First-principles data

TiMo2B6 in R-3m; r2SCAN meta-GGA; magnetic moment: 0.00 μB per formula unit
BaMn2As2 (barium manganese arsenide) in I4/mmm; DFT (PBE) (remark: in its own antiferromagnetic order); magnetic moment: 0.00 μB per formula unit